monoclinic Rb2KTbF6 (rubidium potassium terbium fluoride) [#14]; DFT (r2SCAN); mean electron effective mass 0.54 electron masses
monoclinic C8H20Cl4Se2Sn [#14], external pressure of 1 GPa; SG4; mean electron effective mass 1.77 electron masses
cubic double perovskite Pb2ScNbO6; TASK; mean electron effective mass 0.76 electron masses
monoclinic AgAsS2 [#14]; r²SCAN+rVV10; mean electron effective mass 0.33 electron masses
BiScO3 [R3m]; DFT (r2SCAN); mean electron effective mass 0.52 electron masses
monoclinic Mg2Ge2BiSb3 [#5]; AK13; mean electron effective mass 0.09 electron masses
tetragonal KNaCdSnS4 [#82], [100]–[001] shear strain: +1.5%; hybrid DFT (HSE06); mean electron effective mass 0.30 electron masses
monoclinic MoW3O12 (molybdenum tungsten oxide) [#6]; HISS (remark: doubtful); mean electron effective mass 0.42 electron masses
rhombohedral AuCN [#160]; rVV10; mean electron effective mass 0.45 electron masses
monoclinic Na2ZnMn2O6 (sodium zinc manganese oxide) [#12]; r²SCAN+U; mean electron effective mass 2.50 electron masses
hexagonal CsTiAt3 [#194]; r²SCAN+rVV10; mean electron effective mass 3.00 electron masses
TlPdInCl6 [P312]; r²SCAN+rVV10; mean electron effective mass 6.20 electron masses
orthorhombic TlPbPS4 [#62]; r²SCAN+rVV10; mean electron effective mass 0.54 electron masses
orthorhombic Cs2AgZn(SCN)5 [#31]; DFT (r2SCAN); mean electron effective mass 1.70 electron masses
trigonal SrIrO6I [#149]; DFT (PBEsol); mean electron effective mass 1.31 electron masses
triclinic YZr3F15 (yttrium zirconium fluoride) [#2]; DFT (r2SCAN); mean electron effective mass 24.00 electron masses
Cs2KCeF6 [Fm-3m]; r²SCAN+U; mean electron effective mass 5.00 electron masses
trigonal AlSnTe3 (aluminum tin telluride) [#162], in the AlGeTe3 lattice; r²SCAN+D3(BJ); mean electron effective mass 0.37 electron masses
Rb3As2Br9 [P-3m1]; r²SCAN+rVV10; mean electron effective mass 0.35 electron masses
monoclinic CaIn2O4 (calcium indium oxide) [#11]; DFT (r2SCAN); mean electron effective mass 0.33 electron masses
orthorhombic CoPO4 [#63]; r²SCAN+U; mean electron effective mass 11.00 electron masses
trigonal HfPtS3Te [#156]; LAK; mean electron effective mass 0.67 electron masses
Rb3CaZn2F9 [P-3m1]; DFT (r2SCAN); mean electron effective mass 0.52 electron masses
cubic KSrRhH6 (potassium strontium rhodium hydride) [#216]; hybrid DFT (HSE06); mean electron effective mass 0.59 electron masses
orthorhombic Rb2ZnSe2 (rubidium zinc selenide) [#72]; r²SCAN+D3(BJ); mean electron effective mass 0.25 electron masses
triclinic RbAu(SeO4)2 [#2]; DFT (r2SCAN); mean electron effective mass 12.00 electron masses
monoclinic Al2Ge2O7 [#14]; DFT (LDA); mean electron effective mass 0.38 electron masses
tetragonal Ac3Pa2N5S2 [#139]; DFT (r2SCAN); mean electron effective mass 0.46 electron masses
monoclinic Ba2Ca(BO3)2 [#12]; DFT (r2SCAN); mean electron effective mass 0.83 electron masses
monoclinic CsTl3Se2 (cesium thallium selenide) [#12]; r²SCAN+rVV10; mean electron effective mass 0.41 electron masses
Sc3GaAlN5 [Imm2]; DFT (PBEsol); mean electron effective mass 0.32 electron masses
ZrSnPtS6 [P3m1], -0.5% biaxial strain in the (0001) plane; rev-vdW-DF2; mean electron effective mass 0.53 electron masses